Computed values

## N5Ti4Y in No. 143
r2SCAN results
volume of the unit cell: 881.6 Å³
number of atoms in the cell: 80

## MgO4Sn3 in No. 2
MACE-MPA-0 (machine-learned potential) results
unit-cell volume: 300.4 Å³
number of atoms in the cell: 16

## CGa3Ni9 in No. 123
MACE-MPA-0 (machine-learned potential) results
volume of the conventional unit cell (13 atoms): 146.0 Å³

## Ba4Ca3MgSi4 in No. 6
r2SCAN results
unit-cell volume: 381.7 Å³
number of formula units Z: 1

## In2Te in No. 166
HSE06 results
unit cell volume (hexagonal axes, Z = 6): 577.3 Å³

## SrHgPCl in Pmm2
r²SCAN+D3(BJ)-ATM results
volume of the unit cell (Z = 1): 108.6 Å³

## TiHfCN in C2/m
PET-OMAD-S (machine-learned potential) results
cell volume: 171.6 Å³
number of formula units Z: 4

## Sc2Zr2Se3S3 in Pm
SevenNet-0 (machine-learned potential) results
volume of the conventional unit cell: 236.1 Å³
number of formula units Z: 1

## monoclinic O3W in No. 14
r2SCAN results
unit cell volume: 429.1 Å³
number of formula units Z: 8

## Bi2HfO6Pb in No. 146
HSEsol results
cell volume V (hexagonal axes): 459.8 Å³
number of formula units Z: 3

## IrTiV2 in No. 216
PET-OMat-S (machine-learned potential) results
unit cell volume: 225.5 Å³
number of atoms in the cell: 16
volume per atom: 14.09 Å³

## ClOTi in No. 59
LAK results
unit cell volume (Z = 2): 104.6 Å³

## LaTe3 in No. 63
r²SCAN+rVV10 results
unit cell volume: 517.4 Å³
number of atoms in the cell: 16

## HgMg3TeSe3 in Amm2
LDA results
cell volume V: 438.0 Å³
number of atoms in the cell: 16

## LiHF2 in R-3m
rev-vdW-DF2 results
volume of the conventional unit cell (hexagonal axes, Z = 3): 103.1 Å³

## Hg2Cd6S7Se in P3m1
HSE06 results
volume of the unit cell: 417.7 Å³
number of formula units Z: 1